First-principles data

Tl3Pu3TiS8 [R-3m] was studied in r²SCAN+rVV10, where its unit cell volume (hexagonal axes) equals 1211 Å³ and its number of atoms in the cell equals 45. Within r2SCAN, Sc3Se2O2 [C2/m] is found to have a unit cell volume of 232.8 Å³, a number of formula units Z of 2 and a volume per atom of 16.63 Å³. Within optB88-vdW, TaGa3 [I4/mmm] is found to have a unit cell volume (Z = 2) of 130.2 Å³. NiB4 [R-3m] was studied in r²SCAN+rVV10, where its unit cell volume (hexagonal axes) equals 108.8 Å³, its number of formula units Z equals 3 and its volume per atom equals 7.250 Å³. Sr2MgP2 [Cmc21] was studied in r²SCAN+rVV10, where its unit cell volume equals 532.4 Å³ and its number of formula units Z equals 4. Within r²SCAN+rVV10, MnIn15Te7Se16Cl [Cm] is found to have a unit cell volume of 2705 Å³ and a number of atoms in the cell of 80. YLi5 [P6/mmm] was studied in PBEsol, where its unit cell volume (6 atoms) equals 128.8 Å³ and its volume per atom equals 21.47 Å³. NiMnTaO6 [P42nm] was studied in r²SCAN+U, where its unit cell volume equals 184.1 Å³, its number of atoms in the cell equals 18 and its volume per atom equals 10.23 Å³.